monoclinic Br4GeMn [No. 12] by r²SCAN+rVV10 -> interlayer sliding barrier 1.01 meV Å⁻², sliding energy barrier (higher value if there are two interlayer gaps) 1.01 meV Å⁻²
orthorhombic STe2Y [No. 63] by r²SCAN+rVV10 -> interlayer sliding barrier 4.43 meV Å⁻², sliding energy barrier (higher value if there are two interlayer gaps) 4.43 meV Å⁻²
rhombohedral ClY [No. 166] by r2SCAN -> interlayer sliding barrier 0.47 meV Å⁻², sliding energy barrier (higher value if there are two interlayer gaps) 0.47 meV Å⁻²
monoclinic Te2V [No. 12] by r²SCAN+rVV10 -> interlayer sliding barrier 3.58 meV Å⁻², sliding energy barrier (higher value if there are two interlayer gaps) 3.58 meV Å⁻²